Simulation summary

HfTi3Ge2 (#107)
functional: DFT-HSE06
volume of the unit cell (12 atoms): 202.7 Å³
volume per atom: 16.90 Å³

FeNi4 (Immm)
functional: MEAM (force field)
cell volume V (10 atoms): 111.9 Å³

silicon diselenide (#194)
functional: r²SCAN+D3(BJ)
remark: doubtful: it relaxed to a cell whose proportions differ from the given one's by over 8%
unit cell volume (Z = 2): 125.9 Å³

Cs2SeS (P31m)
functional: DFT-r2SCAN
cell volume: 511.8 Å³
number of formula units Z: 3